Sc5IrAu2 (Pbam) by r²SCAN => shear modulus of elasticity 32.7 GPa, elastic modulus (E) 87.7 GPa, Poisson's ratio (μ) 0.34, density 8.32 g/cm³, modulus of hydrostatic compression 86.1 GPa, universal anisotropic index 1.0
Ba2MgIn3 (Cm), -0.75% equibiaxial strain in (001) by GGA-PBEsol => lowest zone-center optical phonon frequency (negative if imaginary) 57.67 cm-1
BaNiCr2O8 (R-3) by r²SCAN+U and HSE06 => optical permittivity ε_opt 3.91, ionic contribution to the dielectric constant 4.75, refractive index 1.98, birefringence magnitude 0.083, sub-gap reflectivity R 0.108, electronic polarizability 18.6 Å³ per formula unit
Hf3Pd2Zn (P4mm) by r²SCAN => free-carrier plasma energy without interband screening 3.18 eV, smallest principal value of unscreened ħω_p 2.35 eV, lowest plasmon excitation energy 13.18 eV, solar energy absorption of an opaque layer 43 %, daylight transmittance of a 10 nm film 27 %, spectral extent of optical hyperbolicity 0.00 eV
C9H19NO7 (P1) by r²SCAN+rVV10 => E_above_hull 165 meV/atom, cohesive energy Ec 4.36 eV atom⁻¹, density 1.50 g/cm³
Sc3Ru2Al (P4/mmm) by r²SCAN => bulk modulus 119 GPa
MgPd4Sn2 (R-3m) by r²SCAN => NN Pd–Sn separation 2.68 Å, NN Mg–Pd separation 2.73 Å
Rb2Ni3InF12 (R-3m) by HSE => computed spin-resolved band gap (one channel) 5.68 eV
HfO2(011) (Pbca)/WN(0001) (P-6m2) interface by r²SCAN+rVV10 (remark: an idealized interface; this method failed its lab check) => frozen-ion A/C of the interface -1.4 m²/F, ΔEOT in the optical (ion-clamped) limit -0.5 Å
SrCa2Al2Ge2 (Immm) by r²SCAN => mean Bader basin volume V_Bader of Sr 20.4 Å³, mean Bader basin volume V_Bader of Ca 15.9 Å³, mean Bader basin volume V_Bader of Al 20.9 Å³, mean Bader basin volume V_Bader of Ge 43.5 Å³
La2MgNi3Ga4 (P-4m2) by r²SCAN => spectral extent of optical hyperbolicity 0.00 eV, average interband dielectric loss factor ε″ over the 800–2500 nm band 40
Rb3Gd(PO4)2 (P-3m1) by r²SCAN => valence-band effective DOS at 300 K 4.1e+20 cm^-3, energy offset ΔE to the next same-spin valence band 0.00 eV, energy offset to the valence-band maximum of the other spin channel 0.04 eV
ZrPdPtIn (F-43m) by r²SCAN => free-carrier plasma energy without interband screening 4.60 eV, lowest plasmon excitation energy 7.61 eV, solar energy absorption of an opaque layer 45 %, daylight transmittance of a 10 nm film 36 %, average interband dielectric loss factor ε″ over the 800–2500 nm band 34
Ag2NiTi2Se6 (P-31m) by r²SCAN => titanium electric field gradient (Vzz) -0.38 ×10²¹ V/m², EFG asymmetry (Ti) 0.00, magnitude of e²qQ/h at the Ti site 2.24 MHz, highest-frequency Ti NQR line 0.480 MHz, selenium electric field gradient (Vzz) 7.49 ×10²¹ V/m², EFG asymmetry (Se) 0.98
chalcopyrite MgGeP2 by r²SCAN => density 2.99 g/cm³, energy relative to competing phases 4 meV/atom, cohesive energy Ec 3.49 eV atom⁻¹; vs experiment: MgGeP2 (sphalerite, F-43m): density = 2.92 g/cm³ (298 K, X-ray)
Ta7Cr6 (R-3m) by r²SCAN, with independent particles => film k at 193 nm 2.64, real part of the film's complex refractive index at 193 nm 1.61